Computed values

compound	symmetry	theory	result
orthorhombic Mg5 S1 Se4	#71	HSEsol	volume of the unit cell 389.4 Å³; number of formula units Z 2
NaMgIrH6	F-43m	DFT-r2SCAN	volume of the unit cell (36 atoms) 315.4 Å³
trigonal Bi2 O6 Pb1	#162	DFT-r2SCAN	conventional cell volume (9 atoms) 144.7 Å³
Ir3Ge7-type Mo3Sb7	-	DFT-r2SCAN	volume of the unit cell 890.4 Å³; number of formula units Z 4
orthorhombic H7 Sb1 Si2	#31	r2SCAN+D4	unit cell volume 304.8 Å³; number of atoms in the cell 20
cubic Ca1 Ga6	#221	WC	conventional cell volume (7 atoms) 206.0 Å³
tetragonal Mo1 Re1 Si4	#123	DFT-r2SCAN	unit cell volume 79.08 Å³; number of formula units Z 1
Bi4Sb2S9	Cm	PET-OMat-S+D3(BJ) (machine-learned potential)	unit cell volume (Z = 2) 749.9 Å³
rhombohedral N5 Nb1 Zr4	#166	DFT-PBEsol	volume of the unit cell (hexagonal axes) 345.7 Å³; number of atoms in the cell 30
CaCu5-type LaCo5	-	rSCAN	cell volume (6 atoms) 87.37 Å³
orthorhombic KCO2H	#63	DFT-PBEsol	cell volume V (Z = 4) 272.7 Å³; volume per atom 13.64 Å³
Hf2Zr3N4	P-3m1	MACE-MPA-0 (machine-learned potential)	unit cell volume (9 atoms) 119.5 Å³